At the HSE06 + spin-orbit coupling level, mobile electrons in ordered In$_{0.75}$Al$_{0.25}$P in P$\bar{4}$3m shows a Seebeck coefficient α for a doping density of 1e+18/cm³ at 300 K of -244 μV K⁻¹, a Seebeck coefficient α for a doping density of 1e+19/cm³ at 300 K of -88 μV K⁻¹ and a Seebeck coefficient α for a doping density of 1e+20/cm³ at 300 K of -31 μV K⁻¹.

At the r²SCAN + spin-orbit coupling level, holes in the valence band of montebrasite (LiAl(PO$_{4}$)(OH)) shows a Seebeck coefficient α for a doping density of 1e+18/cm³ at 300 K of 737 μV K⁻¹, a Seebeck coefficient α for a doping density of 1e+19/cm³ at 300 K of 539 μV K⁻¹, a Seebeck coefficient α for a doping density of 1e+20/cm³ at 300 K of 341 μV K⁻¹ and a Seebeck coefficient α for a doping density of 1e+21/cm³ at 300 K of 149 μV K⁻¹.

At the r²SCAN + spin-orbit coupling level, mobile electrons in Ag1 Bi1 Mo2 O8 in I$\bar{4}$ shows a Seebeck coefficient α for a doping density of 1e+18/cm³ at 300 K of -616 μV K⁻¹, a Seebeck coefficient α for a doping density of 1e+19/cm³ at 300 K of -418 μV K⁻¹, a Seebeck coefficient α for a doping density of 1e+20/cm³ at 300 K of -228 μV K⁻¹ and a Seebeck coefficient α for a doping density of 1e+21/cm³ at 300 K of -82 μV K⁻¹.

At the r²SCAN + spin-orbit coupling level, mobile electrons in rubidium tetracyanoplatinate(II) (Rb$_{2}$Pt(CN)$_{4}$) in Imma shows a Seebeck coefficient α for a doping density of 1e+18/cm³ at 300 K of -486 μV K⁻¹, a Seebeck coefficient α for a doping density of 1e+19/cm³ at 300 K of -292 μV K⁻¹, a Seebeck coefficient α for a doping density of 1e+20/cm³ at 300 K of -131 μV K⁻¹ and a Seebeck coefficient α for a doping density of 1e+21/cm³ at 300 K of -30 μV K⁻¹.

At the r²SCAN + spin-orbit coupling level, electrons in Sr2ZnSi2O7 in P-421m shows a Seebeck coefficient α for a doping density of 1e+18/cm³ at 300 K of -391 μV K⁻¹, a Seebeck coefficient α for a doping density of 1e+19/cm³ at 300 K of -201 μV K⁻¹ and a Seebeck coefficient α for a doping density of 1e+20/cm³ at 300 K of -62 μV K⁻¹.

At the r²SCAN + spin-orbit coupling level, holes in the valence band of Ge1 Hf3 O8 in P$\bar{4}$3m (remark: The holes are so heavy that they may hop rather than move in bands, which the calculation assumes) shows a Seebeck coefficient α for a doping density of 1e+18/cm³ at 300 K of 854 μV K⁻¹, a Seebeck coefficient α for a doping density of 1e+19/cm³ at 300 K of 656 μV K⁻¹, a Seebeck coefficient α for a doping density of 1e+20/cm³ at 300 K of 458 μV K⁻¹ and a Seebeck coefficient α for a doping density of 1e+21/cm³ at 300 K of 260 μV K⁻¹.

According to HSE06 + spin-orbit coupling, mobile electrons in scandium niobate (ScNbO$_{4}$) in C2/m has a Seebeck coefficient α for a doping density of 1e+18/cm³ at 300 K of -508 μV K⁻¹, a Seebeck coefficient α for a doping density of 1e+19/cm³ at 300 K of -312 μV K⁻¹, a Seebeck coefficient α for a doping density of 1e+20/cm³ at 300 K of -135 μV K⁻¹ and a Seebeck coefficient α for a doping density of 1e+21/cm³ at 300 K of -40 μV K⁻¹.

At the r²SCAN + spin-orbit coupling level, mobile electrons in GST124 (GeSb$_{2}$Te$_{4}$) in Pbam (remark: The undoped crystal's own electrons and holes change the coefficient by 10 μV/K or more up to 10¹⁸ per cm³ at 300 K, up to 10¹⁹ at 600 K and up to 10²⁰ at 900 K, and the second set's often at heavier doping and lower temperature too. Those values hang on the gap, and on giving electrons and holes the same relaxation time. r2SCAN usually makes a gap too narrow. HSE06 gives these bands a gap of 0.38 eV) shows a Seebeck coefficient α for a doping density of 1e+18/cm³ at 300 K of -237 μV K⁻¹, a Seebeck coefficient α for a doping density of 1e+19/cm³ at 300 K of -233 μV K⁻¹, a Seebeck coefficient α for a doping density of 1e+20/cm³ at 300 K of -94 μV K⁻¹ and a Seebeck coefficient α for a doping density of 1e+21/cm³ at 300 K of -41 μV K⁻¹.

According to HSE06 + spin-orbit coupling, holes in the valence band of potassium orthogermanate (K$_{4}$GeO$_{4}$) in P$\bar{1}$ (remark: The holes are so heavy that they may hop rather than move in bands, which the calculation assumes) has a Seebeck coefficient α for a doping density of 1e+18/cm³ at 300 K of 729 μV K⁻¹, a Seebeck coefficient α for a doping density of 1e+19/cm³ at 300 K of 531 μV K⁻¹, a Seebeck coefficient α for a doping density of 1e+20/cm³ at 300 K of 334 μV K⁻¹ and a Seebeck coefficient α for a doping density of 1e+21/cm³ at 300 K of 149 μV K⁻¹.

According to HSE06 + spin-orbit coupling, mobile electrons in Be1 Mg1 O4 Zn2 in I$\bar{4}$2m has a Seebeck coefficient α for a doping density of 1e+18/cm³ at 300 K of -355 μV K⁻¹, a Seebeck coefficient α for a doping density of 1e+19/cm³ at 300 K of -170 μV K⁻¹ and a Seebeck coefficient α for a doping density of 1e+20/cm³ at 300 K of -48 μV K⁻¹.

According to r²SCAN + spin-orbit coupling, mobile electrons in B3 H4 Na3 O8 in Cc has a Seebeck coefficient α for a doping density of 1e+18/cm³ at 300 K of -417 μV K⁻¹, a Seebeck coefficient α for a doping density of 1e+19/cm³ at 300 K of -225 μV K⁻¹ and a Seebeck coefficient α for a doping density of 1e+20/cm³ at 300 K of -75 μV K⁻¹.

At the r²SCAN + spin-orbit coupling level, holes in the valence band of Co1 P1 Zr1 in Pnma (remark: The undoped crystal's own electrons and holes change the coefficient by 10 μV/K or more up to 10²¹ per cm³ at 300 K, up to 10²¹ at 600 K and up to 10²¹ at 900 K, and the second set's often at heavier doping and lower temperature too. Those values, of which some even have their sign reversed, hang on the overlap, and on giving electrons and holes the same relaxation time. r2SCAN can close a real gap. HSE06 gives these bands no gap) shows a Seebeck coefficient α for a doping density of 1e+18/cm³ at 300 K of -18 μV K⁻¹, a Seebeck coefficient α for a doping density of 1e+19/cm³ at 300 K of -18 μV K⁻¹, a Seebeck coefficient α for a doping density of 1e+20/cm³ at 300 K of -9 μV K⁻¹ and a Seebeck coefficient α for a doping density of 1e+21/cm³ at 300 K of 52 μV K⁻¹.

According to HSE06 + spin-orbit coupling, holes in Y2Cl3 in C2/m (remark: The holes are so heavy that they may hop rather than move in bands, which the calculation assumes) has a Seebeck coefficient α for a doping density of 1e+18/cm³ at 300 K of 737 μV K⁻¹, a Seebeck coefficient α for a doping density of 1e+19/cm³ at 300 K of 539 μV K⁻¹, a Seebeck coefficient α for a doping density of 1e+20/cm³ at 300 K of 341 μV K⁻¹ and a Seebeck coefficient α for a doping density of 1e+21/cm³ at 300 K of 146 μV K⁻¹.

According to r²SCAN + spin-orbit coupling, holes in the valence band of lanthanum aluminum oxide (LaAlO$_{3}$) in I4/mcm has a Seebeck coefficient α for a doping density of 1e+18/cm³ at 300 K of 703 μV K⁻¹, a Seebeck coefficient α for a doping density of 1e+19/cm³ at 300 K of 506 μV K⁻¹, a Seebeck coefficient α for a doping density of 1e+20/cm³ at 300 K of 322 μV K⁻¹ and a Seebeck coefficient α for a doping density of 1e+21/cm³ at 300 K of 167 μV K⁻¹.

According to HSE06 + spin-orbit coupling, holes in the valence band of ottemannite tin sesquisulfide in Pnma has a Seebeck coefficient α for a doping density of 1e+18/cm³ at 300 K of 540 μV K⁻¹, a Seebeck coefficient α for a doping density of 1e+19/cm³ at 300 K of 344 μV K⁻¹, a Seebeck coefficient α for a doping density of 1e+20/cm³ at 300 K of 161 μV K⁻¹ and a Seebeck coefficient α for a doping density of 1e+21/cm³ at 300 K of 29 μV K⁻¹.

According to HSE06 + spin-orbit coupling, mobile electrons in gallium(II) telluride (GaTe) in R$\bar{3}$m has a Seebeck coefficient α for a doping density of 1e+18/cm³ at 300 K of -419 μV K⁻¹, a Seebeck coefficient α for a doping density of 1e+19/cm³ at 300 K of -227 μV K⁻¹ and a Seebeck coefficient α for a doping density of 1e+20/cm³ at 300 K of -76 μV K⁻¹.